## In4Ni2Y (I4/mmm, #139)
PBEsol+DMFT results
electronic specific heat coefficient: 11.172 mJ/(mol K²)

## Co8Ir (I4/mmm, #139), pressure: 16 GPa
PBEsol+DMFT results
electronic specific heat coefficient: 68.481 mJ/(mol K²)

## TiTaFeCo (F-43m), -3% biaxial strain in the (001) plane
PBEsol+DMFT results
electronic specific heat coefficient: 19.276 mJ/(mol K²)

## NbZr3Hf2N6 (P-6m2, #187)
PBEsol+DMFT results
electronic specific heat coefficient: 11.70 mJ/(mol K²)

## bixbyite-type Ni2O3
PBEsol+DMFT results
electronic specific heat coefficient: 46.045 mJ/(mol K²)

## HfPdGa2 (P4/mmm)
PBEsol+DMFT results
electronic specific heat coefficient: 4.028 mJ/(mol K²)

## Al2Mo3Nb3 (R32, #155), lattice parameters set to W3Mo3Al2 values
PBEsol+DMFT results
electronic specific heat coefficient: 18.712 mJ/(mol K²)

## AuLiTi (I4mm, #107)
PBEsol+DMFT results
remark: not the ground state
electronic specific heat coefficient: 10.581 mJ/(mol K²)

## Al2Ru (Fddd, #70), (001) slab, film thickness 4.4 Å
PBEsol+DMFT results
electronic specific heat coefficient: 4.389 mJ/(mol K²)

## Fe7Ge (I4/mmm, #139)
PBEsol+DMFT results
electronic specific heat coefficient: 176.88 mJ/(mol K²)

## Ir2Ti2Ca (I4/mmm, #139)
PBEsol+DMFT results
electronic specific heat coefficient: 10.830 mJ/(mol K²)

## Al2Mn2SiGe (Imma, #74)
PBEsol+DMFT results
electronic specific heat coefficient: 85.56 mJ/(mol K²)

## MoCo3Pt4 (I4/mmm)
PBEsol+DMFT results
electronic specific heat coefficient: 147.84 mJ/(mol K²)

## WPtRhCo (Ama2), 1 + 1 superlattice
PBEsol+DMFT results
electronic specific heat coefficient: 11.164 mJ/(mol K²)

## NiZr3O (Cmcm, #63), uniaxially strained by +0.5% along [100]
PBEsol+DMFT results
electronic specific heat coefficient: 8.800 mJ/(mol K²)

## PtRuHfMg (F-43m, #216)
PBEsol+DMFT results
electronic specific heat coefficient: 1.136 mJ/(mol K²)

## Rh2Cr (P-62m, #189)
PBEsol+DMFT results
electronic specific heat coefficient: 11.547 mJ/(mol K²)

## Al3AgNi2 (P2/m, #10)
PBEsol+DMFT results
electronic specific heat coefficient: 3.876 mJ/(mol K²)

## Rh3CoMg2Ca4 (C2, #5)
PBEsol+DMFT results
electronic specific heat coefficient: 29.80 mJ/(mol K²)

## Nb2MnIn (P4/mmm)
PBEsol+DMFT results
electronic specific heat coefficient: 8.904 mJ/(mol K²)

## Ti2Ca2O5 (Pmmm, #47)
PBEsol+DMFT results
electronic specific heat coefficient: 12.150 mJ/(mol K²)

## Ga2CoNb (P4/mmm, #123), uniaxially strained by -1% along [100]
PBEsol+DMFT results
electronic specific heat coefficient: 9.832 mJ/(mol K²)

## In4TiZr3Sc4 (C2/m, #12)
PBEsol+DMFT results
electronic specific heat coefficient: 65.32 mJ/(mol K²)

## Pd3Te2 (Cmcm, #63)
PBEsol+DMFT results
remark: doubtful: the k-mesh, or the interpolation on it, may be too coarse
electronic specific heat coefficient: 8.270 mJ/(mol K²)

## CuCoAs (F-43m, #216)
PBEsol+DMFT results
electronic specific heat coefficient: 10.458 mJ/(mol K²)

## NiGaSe2 (P-4m2), at 6 GPa
PBEsol+DMFT results
electronic specific heat coefficient: 25.960 mJ/(mol K²)

## Nb2TaZr (Fm-3m, #225)
PBEsol+DMFT results
electronic specific heat coefficient: 18.912 mJ/(mol K²)

## CuZn3S4 (P-43m, #215), uniaxial [111] strain of +3%, laterally clamped
PBEsol+DMFT results
electronic specific heat coefficient: 8.248 mJ/(mol K²)

## InMoZr2 (P4/mmm, #123)
PBEsol+DMFT results
electronic specific heat coefficient: 6.140 mJ/(mol K²)

## CrMo2W (F-43m, #216), (110) slab, film thickness 8.7 Å
PBEsol+DMFT results
electronic specific heat coefficient: 12.392 mJ/(mol K²)

## MnB4 (Pnnm, #58), (010) slab, film thickness 8.0 Å
PBEsol+DMFT results
electronic specific heat coefficient: 5.540 mJ/(mol K²)

## NbTa5N6 (P-6, #174)
PBEsol+DMFT results
electronic specific heat coefficient: 3.86 mJ/(mol K²)